Na2CdSiS4 (space group I-4); DFT-r2SCAN; DOS effective mass md* of the conduction band: 0.33 m_0; effective conduction band density of states (300 K): 4.7e+18 per cm³; energy distance from the lowest conduction band to the next: 0.93 eV; hole effective mass mp*: 1.7 m_0; valence-band density-of-states effective mass: 2.7 m_0; valence-band effective DOS at 300 K: 1.1e+20 per cm³
KLiBaH₄ (space group Cmcm, No. 63); DFT-r2SCAN; DOS effective mass md* of the conduction band: 1.6 m_0; effective conduction band density of states (300 K): 5e+19 per cm³; energy distance from the lowest conduction band to the next: 0.00 eV; hole effective mass mp*: 1.2 m_0; valence-band density-of-states effective mass: 2.2 m_0; valence-band effective DOS at 300 K: 8.1e+19 per cm³
PbFCl-type calcium fluorobromide; r²SCAN+rVV10; DOS effective mass md* of the conduction band: 0.83 m_0; effective conduction band density of states (300 K): 1.9e+19 per cm³; energy distance from the lowest conduction band to the next: 0.20 eV; hole effective mass mp*: 3.7 m_0; valence-band density-of-states effective mass: 7.9 m_0; valence-band effective DOS at 300 K: 5.6e+20 per cm³
K₂NaPuF₆ (space group P2₁/c, No. 14); DFT-r2SCAN; DOS effective mass md* of the conduction band: 32 m_0; effective conduction band density of states (300 K): 4.5e+21 per cm³; energy offset of the next same-spin conduction band: 0.00 eV; energy separation to the opposite-spin conduction band minimum: 0.91 eV; valence-band density-of-states effective mass: 31 m_0; valence-band effective DOS at 300 K: 4.4e+21 per cm³